DFT results

| Compound | Space group | Method | Number of 3d electrons per nickel atom in filled states | EF-referenced center of mass of the occupied Ni 3d partial DOS [eV] |
|---|---|---|---|---|
| Ca3MgNi8 | R3m, no. 160 | r2SCAN meta-GGA | 9.0 | -1.72 |